Calculations on WTaAs3 (space group C2/m) with DFT (PBEsol) yield a lowest optical phonon at the zone centre (negative if imaginary) of 81.55 cm⁻¹. Calculations on AgCu2SbTe4 (space group No. 121) with DFT (PBEsol) yield a lowest optical phonon at the zone centre (negative if imaginary) of 39.03 cm⁻¹. With DFT (PBEsol), we obtain for YGaN2 (space group No. 156) a lowest optical phonon at the zone centre (negative if imaginary) of 119.4 cm⁻¹. Calculations on HgMoN2 (space group No. 186) with DFT (PBEsol) yield a lowest optical phonon at the zone centre (negative if imaginary) of -41.95 cm⁻¹.